* rutile iron difluoride: PBE volume of the conventional unit cell 74.77 Å³, number of formula units Z 2, volume per atom 12.46 Å³
* BGeNaO4 (space group I-4, #82): HSE06 volume of the unit cell 160.4 Å³, number of formula units Z 2
* fcc copper: PBE cell volume (4 atoms) 47.94 Å³
* Ba3S7Zr2 (space group Pnma, #62): r²SCAN+rVV10 volume of the unit cell 1266 Å³, number of atoms in the cell 48
* Nb4CN3 (space group Fmm2): MACE-MPA-0 (machine-learned potential) unit cell volume (32 atoms) 354.6 Å³
* BCoPt (space group Ima2, #46): PBEsol volume of the conventional unit cell (12 atoms) 124.3 Å³, volume per atom 10.36 Å³
* ilmenite-type zinc tin trioxide: r²SCAN unit cell volume (hexagonal axes) 343.7 Å³, number of atoms in the cell 30
* thallium(I) hexafluoroantimonate (TlSbF6) (space group R-3m, #166): r²SCAN unit cell volume (hexagonal axes) 401.8 Å³, number of atoms in the cell 24
* rutile niobium(IV) oxide (space group P4_2/mnm, #136): LDA cell volume 68.64 Å³, number of atoms in the cell 6, volume per atom 11.44 Å³
* Al4BaPt3Zn (space group Cmcm, #63): r²SCAN+rVV10 unit cell volume 681.8 Å³, number of atoms in the cell 36
* Zr2SnC MAX phase (space group P63/mmc): MS2 unit cell volume 143.7 Å³, number of formula units Z 2
* AsOsPo (space group P2_1/c, #14): r²SCAN volume of the conventional unit cell 257.0 Å³, number of formula units Z 4, volume per atom 21.42 Å³
* SeSnTeTl2 (space group P2_1/m, #11): r²SCAN+rVV10 cell volume V (Z = 2) 327.0 Å³, volume per atom 32.70 Å³
* AsGa2In6P6Sb (space group Cm, #8): MACE-MPA-0 (machine-learned potential) volume of the unit cell 850.2 Å³, number of atoms in the cell 32
* HfO6Pb2Ti (space group I4mm, #107): r²SCAN unit cell volume 265.4 Å³, number of atoms in the cell 20
* Cu2GeO4 (space group I41/a): r²SCAN+U volume of the unit cell 327.3 Å³, number of atoms in the cell 28
* Zr2TiGa2 (space group P4/mbm): PET-OMat-S (machine-learned potential) cell volume V 191.1 Å³, number of atoms in the cell 10
* N4Nb2OTi (space group Cmcm, #63): r²SCAN volume of the unit cell 400.0 Å³, number of atoms in the cell 32
* BrHIY (space group P6_3mc, #186): rVV10 unit cell volume 196.8 Å³, number of atoms in the cell 8
* Ag2AlSc2 (space group Cmmm, #65): r²SCAN volume of the unit cell (Z = 2) 193.5 Å³
* metallic silver (Ag) (space group Im-3m, #229): SCC-DFTB (tight binding) unit cell volume 38.55 Å³, number of atoms in the cell 2
* B2O4Sn (space group Pbcn, #60): HSE06 unit cell volume 332.9 Å³, number of atoms in the cell 28
* thallium metaniobate (TlNbO3) (space group P4mm, #99): HSE06 unit cell volume 82.86 Å³, number of formula units Z 1
* TlP (space group Pm-3m): LDA unit cell volume 42.75 Å³, number of atoms in the cell 2